First-principles data

Ru-Cu-Al compound RuCuAl3 (No. 107) by r²SCAN-L -> calculated band gap 0.00 eV
chalcopyrite BeSiAs2 by r2SCAN -> density 4.09 g/cm³, energy above competing phases -116 meV/atom, cohesive energy 3.84 eV/atom
Ti-Co-Ga compound TiCo5Ga2 (No. 139) by r2SCAN -> nearest neighbours (Co–Co) 2.48 Å, nearest neighbours (Ti–Co) 2.48 Å, nearest neighbours (Co–Ga) 2.50 Å
BPSe4 (No. 82) by HSE06 -> calculated widest gap near the Fermi level 2.039 eV, calculated gap between filled and empty levels 2.039 eV
Ba2Ge2AsP3 (C2), +1.6% uniaxial strain along [001], other dimensions held by vdW-DF-C09 -> energy relative to the unstrained cell 2.090 meV/atom, uniaxial stress, positive in tension 1.577 GPa
Li19Cu2Zn3Si8 (P-4) by PBEsol -> density 2.67 g/cm³, energy above competing phases 16 meV/atom, states at Fermi level 0.23 per eV per atom
manganese germanide Mn5Ge (No. 65) by r²SCAN+DMFT at 600 K with a fixed double counting, paramagnetic -> paramagnet's gap by DMFT 0.0 eV, largest instantaneous local moment along one axis by DMFT 3.19 μB, paramagnet's largest lasting local moment along one axis by DMFT 2.80 μB
Hf-Zr-Ni-Bi compound Hf2ZrNi4Bi4 (No. 121) by r2SCAN -> electron Frohlich coupling 0.167, electron polaron binding 4.7 meV, electron polaron mass 0.84 m_e, hole Frohlich coupling 0.153, hole polaron binding 4.3 meV, hole polaron mass 0.60 m_e
strontium copper oxide SrCu2O4 (No. 88), chlorine at the oxygen position (Cl(O)), reservoirs: phases into which the host would decompose by r²SCAN with HSE06 band edges -> formation energy with Fermi level in mid gap 2.06 eV
copper nickel telluride Cu3NiTe4 (No. 215), antimony at the tellurium position (Sb(Te)), 1-in-16 replacement by PET-MAD-S 1.6 (machine-learned potential) -> substitution energy 0.68 eV
magnesium chromium fluoride MgCrF6 (No. 149) by r²SCAN with spin–orbit coupling -> orbital moments (spins along c, Cr) -0.023 μB, orbital moments (spins along [1 −1 0], Cr) -0.046 μB
potassium cobalt vanadium oxide K2CoV2O7 (No. 113), 300 K by r²SCAN+U -> median speed (heat carriers along the worst direction) 1.5 km/s
beta-ZnP2 (P21/c) by r2SCAN -> highest phonon frequency 468 cm-1, mean phonon frequency 267 cm-1, Debye temperature of the mean phonon frequency 511 K, widest phonon gap 25 cm-1, zero point energy 49.6 meV/atom, isochoric specific heat at 298 K 0.502 J/(g K) [measured: Debye temperature 288 K (β, monoclinic)]
thortveitite-type calcium pyroarsenate by HSE06 -> calculated band gap 5.75 eV
Al3Sc(111) on Ni2B(101) (CuAl2 structure) by r²SCAN+rVV10 (remark: this method failed its lab check) -> work of separation 3.83 J/m², work of adhesion (at most twice the metal's surface energy) 3.00 J/m², contact angle 0 degrees
W-Ni-Pt compound WNi4Pt4 (No. 139) by r2SCAN -> states at Fermi level with spin-orbit coupling 1.04 per eV per atom, cohesive energy with spin-orbit coupling 5.25 eV/atom
HfH2S (No. 160) by r2SCAN -> rms displacement along one axis at 298 K (Hf) 0.057 Å, rms displacement along one axis at 298 K (H) 0.134 Å, rms displacement along one axis at 298 K (S) 0.066 Å
Sc-Mn-Zn compound Sc6Mn2Zn (No. 71) by r2SCAN -> states at the Fermi level per eV per atom of its element (Sc 3d) 0.90, states at the Fermi level per eV per atom of its element (Mn 3d) 0.58, states at the Fermi level per eV per atom of its element (Zn 3d) 0.016
Ba6Te5S (No. 12), 300 K by r²SCAN+rVV10 -> lattice thermal conductivity 3.2 W/(m K), isotopically pure lattice thermal conductivity 3.2 W/(m K), lattice thermal conductivity in 100 nm grains 2.2 W/(m K), lattice thermal diffusivity 3.2 mm²/s, isochoric heat capacity 0.99 MJ/(m³ K), heat capacity weighted anharmonic linewidth percent of frequency 1.8
LiSrC3O3N3 (C2/c) by r2SCAN -> rms displacement at 298 K (C, a) 0.082 Å, rms displacement at 298 K (C, b) 0.081 Å, rms displacement at 298 K (C, c) 0.101 Å, rms displacement at 298 K (O, a) 0.093 Å, rms displacement at 298 K (O, b) 0.092 Å, rms displacement at 298 K (O, c) 0.131 Å
La-Au-In compound La3Au4In7 (No. 12) by r2SCAN -> mean Bader basin volume (La) 23.5 Å³, mean Bader basin volume (Au) 27.6 Å³, mean Bader basin volume (In) 22.8 Å³
Ag5Se (Cmmm) by r2SCAN -> states at the Fermi level 0.20 per eV per atom
Sr-Au-Zn-Ga compound SrAuZn2Ga (No. 44) by r2SCAN -> interband ε2 (0.5 eV) 58, interband ε2 (0.75 eV) 46, interband ε2 (1 eV) 31, interband ε2 (1.25 eV) 26, interband ε2 (1.5 eV) 24, interband ε2 (2 eV) 14
NaPdTeO6 (No. 163) by r2SCAN -> sizes of spin moments (with spin-orbit coupling, Pd) 0.22 μB, net spin moment (with spin-orbit coupling) 0.99 μB per formula unit